When Li2CoSiO4 (I-42m) (double counting: following, kelvin: 600) is calculated with PBEsol+DMFT at 600 K, paramagnetic, the gap of the paramagnet by DMFT is 4.9 eV, the paramagnet's largest lasting local moment along one axis by DMFT is 2.9 μB and the largest instantaneous local moment along one axis by DMFT is 2.89 μB.